Calculated properties

[r2SCAN meta-GGA] alpha-Na2S2 (space group P-62m) (remark: signs depend on the cell's orientation): SHG tensor component d11 = -0.30 pm/V
[r2SCAN meta-GGA] GaAlO3 (space group Pna21) (remark: signs depend on the cell's orientation): SHG tensor component d33 = 0.57 pm/V, SHG tensor component d32 = -0.23 pm/V, SHG tensor component d31 = 0.15 pm/V
[r2SCAN meta-GGA] Pb4Zr2Ta2O13 (space group P1) (remark: signs depend on the cell's orientation): SHG tensor component d33 = -4.92 pm/V, SHG tensor component d16 = -3.61 pm/V, SHG tensor component d32 = 2.95 pm/V, SHG tensor component d22 = 2.75 pm/V, SHG tensor component d11 = -2.29 pm/V, SHG tensor component d31 = 2.17 pm/V
[r2SCAN meta-GGA] Zn2TeSe (space group I-42d) (remark: signs depend on the cell's orientation): SHG tensor component d14 = -35.4 pm/V
[r2SCAN meta-GGA] Tl2CuAsO4 (space group P2_1) (remark: signs depend on the cell's orientation): SHG tensor component d22 = 9.31 pm/V, SHG tensor component d16 = -2.13 pm/V, SHG tensor component d23 = 1.73 pm/V, SHG tensor component d14 = -0.58 pm/V
[r2SCAN meta-GGA] SrCa2(TeO3)3 (space group P2_1) (remark: signs depend on the cell's orientation): SHG tensor component d22 = 1.49 pm/V, SHG tensor component d23 = 1.30 pm/V, SHG tensor component d16 = -0.30 pm/V, SHG tensor component d14 = -0.29 pm/V
[r2SCAN meta-GGA] MgHgCd2Se4 (space group I-42m) (remark: signs depend on the cell's orientation): SHG tensor component d14 = 38.3 pm/V
[r2SCAN meta-GGA] Ba2OS (space group Pmn2_1) (remark: signs depend on the cell's orientation): SHG tensor component d33 = -12.9 pm/V, SHG tensor component d31 = 4.07 pm/V, SHG tensor component d32 = 3.14 pm/V
[r2SCAN meta-GGA] MgCdTe2 (space group P3m1) (remark: signs depend on the cell's orientation): SHG tensor component d33 = 48.0 pm/V, SHG tensor component d22 = 9.95 pm/V, SHG tensor component d31 = -7.72 pm/V
[r2SCAN meta-GGA] Mg4Se3S (space group Pmn2_1) (remark: signs depend on the cell's orientation): SHG tensor component d32 = 1.19 pm/V, SHG tensor component d31 = 1.18 pm/V, SHG tensor component d33 = -0.52 pm/V